Simulation summary

Within PET-OMat-S (machine-learned potential), tetragonal Ga4As2PSb (I-4) is found to have a unit cell volume of 391.8 Å³ and a number of atoms in the cell of 16. triclinic C8H12CuN18O6 (P-1) was studied in r2SCAN+rVV10, where its unit cell volume equals 427.9 Å³ and its number of formula units Z equals 1. Within PET-MAD-S 1.6 (machine-learned potential), rhombohedral GaAl6As5Bi2 (R3m) is found to have a unit cell volume (hexagonal axes, 42 atoms) of 1065 Å³. LaAg2Sn2 (I4/mmm) was studied in DFT-r2SCAN, where its unit cell volume (Z = 2) equals 247.1 Å³ and its volume per atom equals 24.71 Å³. antifluorite Mg2C was studied in AFQMC, where its unit cell volume equals 160.4 Å³, its number of atoms in the cell equals 12 and its volume per atom equals 13.37 Å³. Within PET-MAD-S 1.6 (machine-learned potential), orthorhombic La2AgAu (Amm2) is found to have a unit cell volume of 224.6 Å³ and a number of atoms in the cell of 8. Zr8C3N2 (C2/m) was studied in DFT-r2SCAN, where its unit cell volume equals 407.2 Å³ and its number of atoms in the cell equals 26. trigonal ZrTiSe4 (P-3m1) was studied in DFT (LDA), where its unit cell volume equals 132.0 Å³ and its number of formula units Z equals 1. tetragonal Sr2TiPtO6 (I4/m) was studied in DFT-PBEsol, where its unit cell volume equals 238.4 Å³, its number of formula units Z equals 2 and its volume per atom equals 11.92 Å³. Within DFT-r2SCAN, monoclinic Li3Mg2NpS6 (C2/m) is found to have a unit cell volume of 440.4 Å³, a number of formula units Z of 2 and a volume per atom of 18.35 Å³. Sn2ZrGeS4Se4 (C2) was studied in DFT-PBEsol, where its unit cell volume (24 atoms) equals 677.3 Å³. NaBrO3 (P213) was studied in SCAN, where its unit cell volume (Z = 4) equals 290.4 Å³ and its volume per atom equals 14.52 Å³. Within DFT-r2SCAN, orthorhombic AgPSnS4 (Imma) is found to have a unit cell volume (28 atoms) of 594.3 Å³. tetragonal Nb3IrRu2 (P4/mmm) was studied in PET-OMat-S (machine-learned potential), where its unit cell volume equals 97.21 Å³ and its number of formula units Z equals 1. Within DFT-PBEsol, tetragonal BeCu2GeSe4 (I-42m) is found to have a unit cell volume (Z = 2) of 319.2 Å³ and a volume per atom of 19.95 Å³. Within r2SCAN+rVV10, orthorhombic GaTeBr (Pnnm) is found to have a unit cell volume of 370.0 Å³ and a number of formula units Z of 4. Within DFT-HSE06, monoclinic Zn6Ti13O32 (P2/m) is found to have a unit cell volume of 557.9 Å³ and a number of atoms in the cell of 51. Within r2SCAN+rVV10, monoclinic NiIn2S4 (C2/m) is found to have a unit cell volume (14 atoms) of 311.9 Å³ and a volume per atom of 22.28 Å³. Within DFT-PBE, orthorhombic Li3MnAs2 (Ibam) is found to have a unit cell volume of 427.7 Å³, a number of atoms in the cell of 24 and a volume per atom of 17.82 Å³. Within DFT-PBEsol, NiCo2Si6 (P-3m1) is found to have a unit cell volume of 114.2 Å³ and a number of atoms in the cell of 9. Within DFT-HSE06, rhombohedral AlSi4C4N (R3m) is found to have a unit cell volume (hexagonal axes, 30 atoms) of 309.6 Å³. Cu3Au-type TiIr3 was studied in DFT-PBEsol, where its unit cell volume equals 56.38 Å³ and its number of atoms in the cell equals 4. orthorhombic Cd3Se2Te (Pmm2) was studied in Stillinger-Weber (force field), where its unit cell volume equals 356.1 Å³ and its number of atoms in the cell equals 12. Within DFT-PBEsol, matlockite-type BaFBr is found to have a unit cell volume of 147.8 Å³ and a number of formula units Z of 2. Within vdW-DF3-opt1, CrB-type YGe is found to have a unit cell volume (Z = 4) of 176.6 Å³. Within DFT-r2SCAN, HgIn2S4 (Fd-3m) is found to have a unit cell volume of 1309 Å³ and a number of formula units Z of 8. Within r2SCAN+rVV10, orthorhombic RbIBr2 (Pnma) is found to have a unit cell volume of 577.6 Å³ and a number of formula units Z of 4. rhombohedral InAlZnO4 (R3m) was studied in DFT (LDA), where its unit cell volume (hexagonal axes, Z = 3) equals 229.6 Å³ and its volume per atom equals 10.93 Å³. orthorhombic Ca2PbSn5 (Pmmm) was studied in DFT-PBEsol, where its unit cell volume equals 210.5 Å³, its number of formula units Z equals 1 and its volume per atom equals 26.32 Å³. cubic Sr3LaGe4O12 (Im-3m) was studied in r2SCAN+rVV10, where its unit cell volume (40 atoms) equals 456.0 Å³. Within DFT-PBEsol, AgInSe2 (P3m1) is found to have a unit cell volume (Z = 1) of 110.3 Å³. cubic ThPa3Co4Sn4 (P-43m) was studied in DFT-r2SCAN, where its unit cell volume equals 260.3 Å³ and its number of formula units Z equals 1.